{"compound": "Cd3O2S", "space_group": "Cc", "system": "V_O defect, 4a site (0.41, 0.26, 0.64), most favorable growth conditions for the defect", "method": "r2SCAN with HSE06 band edges", "remark": "further charges may be stable", "formation energy with the Fermi level at midgap [eV]": -0.65}
{"compound": "Zn2Ge2AsP3", "space_group": "C2", "system": "P_As defect, at the allowed chemical potentials that minimize its formation energy", "method": "r2SCAN with HSE06 band edges", "formation energy with the Fermi level at midgap [eV]": -0.04}
{"compound": "Cu10Te4S13", "space_group": "Cm", "system": "Mg_Cu defect, Wyckoff position 4b at (0.21, 0.25, 0.5), most favourable chemical potential limit for the defect", "method": "r2SCAN with HSE06 band edges", "remark": "further charges may be stable", "formation energy with the Fermi level at midgap [eV]": 0.70}
{"compound": "Zn3BeTe4", "space_group": "I-42m", "system": "Li_Zn defect, 2a site (0, 0, 0), most favorable growth conditions for the defect", "method": "r2SCAN+rVV10 with HSE06 band edges", "formation energy with the Fermi level at midgap [eV]": -0.44}
{"compound": "Ca5Ga2As6", "space_group": "Pbam", "system": "O_As defect, Wyck. 4h, x/a = 0.02, y/b = 0.41, z/c = 0.5, allowed chemical potentials that minimize the defect's E_f", "method": "r2SCAN with HSE06 band edges", "remark": "further charges may be stable", "formation energy with the Fermi level at midgap [eV]": 0.99}
{"compound": "Cu2MgO4", "space_group": "I41/a", "system": "H_i defect, μ_i fixed by the host's decomposition phases", "method": "r2SCAN with HSE06 band edges", "formation energy with the Fermi level at midgap [eV]": 0.33}
{"compound": "beta-SiB3", "system": "N_Si defect, 8i site at (0.23, 0.25, 0.56), under the growth conditions most favorable for the defect", "method": "r2SCAN with HSE06 band edges", "remark": "further charges may be stable", "formation energy with the Fermi level at midgap [eV]": 3.47}
{"compound": "BaMg3(CO3)4", "space_group": "R32", "system": "V_O defect, at (0.01, 0.22, 0.2), Wyckoff 18f, defect E_form minimized over allowed chemical potentials", "method": "r2SCAN with HSE06 band edges", "remark": "further charges may be stable", "formation energy with the Fermi level at midgap [eV]": 2.20}